monoclinic Pd2ScAg2 (C2/m) by r²SCAN -> conventional cell volume 167.5 Å³, number of formula units Z 2, volume per atom 16.75 Å³
In2GaAl3P6 (P31m) by PET-OMat-S+D3(BJ) (machine-learned potential) -> unit cell volume 262.2 Å³, number of atoms in the cell 12, volume per atom 21.85 Å³